Computed values

Y2Ni8SnGe (Immm, orthorhombic) | PET-OMat-S (machine-learned potential) | enthalpy of formation: -0.44 eV per atom
BaMo6Se8 Chevrel phase | DFT-r2SCAN | enthalpy of formation: -0.87 eV per atom
Cu2Ga2Te3S (C2, monoclinic) | PET-OMat-S (machine-learned potential) | enthalpy of formation: -0.33 eV per atom
KCm2F8 (C2/m, monoclinic) | DFT-r2SCAN | enthalpy of formation: -3.74 eV per atom
CaGe2AsP (P2/m, monoclinic) | optB88-vdW (remark: doubtful: it includes the strain energy of another functional's geometry) | enthalpy of formation: -0.49 eV per atom
scandium arsenide (ScAs) (P6_3/mmc, hexagonal) | DFT-PBEsol | enthalpy of formation: -1.38 eV per atom; vs measured: ScAs (NaCl type, Fm-3m): formation enthalpy -272.7 kJ/mol (298 K)
Ca3Ni6Sb5 (Pmmn, orthorhombic) | DFT-r2SCAN | enthalpy of formation: -0.55 eV per atom
AsTeF (P21) | r2SCAN+rVV10 | enthalpy of formation: -0.99 eV per atom
BePuF5 (C2/c, monoclinic) | DFT-r2SCAN | enthalpy of formation: -3.78 eV per atom
IrCu2Al4 (Cmmm, orthorhombic) | vdW-DF3-opt1 | enthalpy of formation: -0.48 eV per atom
SeS7 (P-1) | r2SCAN+rVV10 | enthalpy of formation: 0.02 eV per atom
OsIn3 (P4_2/mnm, tetragonal) | DFT-HSE06 | enthalpy of formation: -0.09 eV per atom